crystal & symmetry & case & functional & remark & result & measured \\
\hline
Ba2Hf3O8 & C2/m & electrons & HSE06+SOC & - & Seebeck coefficient (1e+18 cm⁻³ doping, 900 K) -688 μV/K; Seebeck coefficient (1e+19 cm⁻³ doping, 900 K) -491 μV/K; Seebeck coefficient (1e+20 cm⁻³ doping, 900 K) -300 μV/K; Seebeck coefficient (1e+21 cm⁻³ doping, 900 K) -140 μV/K & - \\
Mn6GaGe & P-6m2, No. 187 & - & r²SCAN & - & shear modulus μ 64 GPa & - \\
VRuRhIr & Pmmm, No. 47 & - & r²SCAN & - & K_0 311 GPa & - \\
K2HfGe2O7 & C2/c & - & HSE & - & calculated minimum direct energy gap 5.91 eV; calculated SOC-corrected band gap 5.87 eV; calculated direct gap E_g,dir with spin-orbit coupling included 5.91 eV & - \\
pyrochlore Lu2Mn2O7 & - & at 600 kelvin & r2SCAN+U & - & cubic-to-harmonic force ratio in percent at classical thermal displacements 18; percent of heat-carrying phonon scattering due to four-phonon processes 25; percentage of κ_lat carried by phonon coherences 32 & - \\
BaGa4Se7 (BGSe) & Pc, No. 7 & (011) slab, Ga-terminated, with Ga and Se beneath and, on the other side, BaSe-terminated, with Ga beneath & r2SCAN+rVV10 & - & mean specific surface energy 0.62 J/m²; isotropic part of the mean tensile surface stress 0.3 N/m & - \\
MgSn2(110) surface & C2/m, No. 12 & 12.3 Å thin film & GGA-PBEsol & - & electronic density of states near the Fermi level (within about 0.2 eV) 0.442 states/eV per atom & - \\
BaFeCoP2 & I-4m2, No. 119 & - & GGA-PBEsol & without LO-TO splitting & highest-frequency Γ mode without LO–TO splitting 419 cm⁻¹ & - \\
HfSiTe4 & Cmc21 & - & r2SCAN+rVV10 & - & m*_DOS,h 0.58 m_0; effective density of states in the valence band at 300 K 1.1e+19 cm⁻³; energy spacing of the two uppermost valence bands 0.23 eV & - \\
Y4HfRh5 & P4/mmm, No. 123 & - & HSE & - & calculated energy band gap 0.00 eV & - \\
P2S3 (diphosphorus trisulfide) & Pnma, No. 62 & - & evGW@r2SCAN & - & calculated E_g^dir 1.571 eV & - \\
CsK2BiF6 & R3, No. 146 & - & HSE & - & calculated energy band gap 6.24 eV & - \\
CaCoSnO4 & Imma, No. 74 & - & r2SCAN+U & - & θ_CW -16 K & - \\
RhAsS & Pca21 & - & r²SCAN & - & electron-phonon contribution to the band gap temperature coefficient at 300 K (fixed lattice) -0.31 meV/K; explicit (electron-phonon) part of the zero-point shift of E_g -64 meV; phonon-induced band gap shift at 300 K (fixed lattice, including zero-point motion) -121 meV & - \\
NaBa3Pu2O9 & Cm, No. 8 & - & r²SCAN & - & m_h* (∥ b) 11 m_0; hole mass m_h at 21 degrees from [101] 42 m_0 & - \\
VO(SeO4) & C2/c, No. 15 & - & r²SCAN & - & V_zz(V) -4.40 ×10²¹ V/m²; EFG asymmetry parameter η at the V site 0.38; absolute value of the nuclear quadrupole coupling constant of vanadium 5.53 MHz; highest zero-field quadrupole resonance frequency of the V nuclei 1.17 MHz; V_zz(Se) -3.01 ×10²¹ V/m²; EFG asymmetry parameter η at the Se site 0.91 & - \\
cubic ZnS(110)/cubic GaP(110) interface & - & - & r2SCAN+rVV10 & - & W_sep 1.66 J/m²; closest atomic contact across the interface 2.32 angstrom; interfacial dipole energy -0.0637 eV & - \\
Mg6Sn2N & Fm-3m, No. 225 & - & r²SCAN & - & elastic stiffness C11 90.0 GPa; elastic stiffness C12 43.0 GPa; elastic stiffness C44 41.3 GPa & - \\
Mg2CrNb2O8 & P21/c, No. 14 & - & r2SCAN+U & the magnetic order is undecided & maximum local magnetic moment 2.98 μB; magnetization 0.32 T; energy by which FM order is favored over the best competing order 0.0 meV per magnetic atom & - \\
Sr3La3YTe8 & R-3m, No. 166 & - & HSE & - & calculated energy band gap 0.00 eV & - \\
amorphous Ge14As8Te78 & - & - & r2SCAN+rVV10 & a learned potential made the glass; its conductivities tend to be high & amorphous limit of thermal conductivity (Cahill–Pohl) at 300 K 0.22 W/m-K; high-temperature k_min from the Cahill model 0.23 W/m-K; longitudinal sound velocity v_l 2.13 km s⁻¹; transverse sound velocity 1.13 km s⁻¹ & - \\
NaSrRhH6 & F-43m, No. 216 & - & r2SCAN shifted to the HSE06 gap & - & direct absorption onset at α = 10 μm⁻¹ 5.22 eV; absorption coefficient at 589 nm from direct transitions 0.00 per μm; limiting efficiency of a 0.5-micrometre-thick solar cell based on the direct absorption spectrum 0.0 % & - \\
LaYW2N6 & Pc, No. 7 & - & r2SCANh & - & calculated minimum direct energy gap 1.95 eV; ρ_calc 9.04 g cm⁻³ & - \\
ZrCoGa2 & I4mm, No. 107 & - & r²SCAN & - & volume per atom 15.1 Å^3/atom & - \\
Lu2O2S & P-3m1 & - & r²SCAN & - & ΔE_f -3.48 eV/atom & - \\
Cs2PO4 & P21/m, No. 11 & - & HSE & - & calculated energy band gap 1.24 eV & - \\
ordered MnGa0.25Al0.75 & Pmmm, No. 47 & spins antiparallel between neighbouring (100) planes & MVS & - & electronic density of states near the Fermi level (within about 0.4 eV) 0.434 states/eV per atom; largest local spin magnetic moment μ_spin 3.354 μB & - \\
Y3ScNi8 & R3m, No. 160 & - & r²SCAN & - & average interband ε₂ between 800 and 2500 nm 54 & - \\
MgGeO3 (magnesium metagermanate) & P21/m, No. 11 & n-type carriers & HSE06+SOC & - & (PF/τ)_max (300 K) 2.6 ×10¹⁰ W/(m K² s); (PF/τ)_max (600 K) 7.3 ×10¹⁰ W/(m K² s); (PF/τ)_max (900 K) 13 ×10¹⁰ W/(m K² s) & - \\
CsDyZnTe3 & Cmcm, No. 63 & - & HSE & 4f levels left out & calculated minimum direct energy gap 2.13 eV; calculated SOC-corrected band gap 1.90 eV & band gap 2.12 eV (approximate value) \\
CsCl-type MnRh & - & - & r²SCAN & - & bare Drude plasma energy 3.85 eV; energy of the lowest plasmon mode 9.01 eV; −ε′/ε″ (633 nm) 0.09; solar absorptance α_s (opaque) 38 %; daylight transmittance of a 10 nm film 19 %; average interband ε₂ between 800 and 2500 nm 44 & - \\
Sn2Ge3C & Imm2, No. 44 & - & GGA-PBEsol & - & θ_D from the mean sound velocity 305.9 K & - \\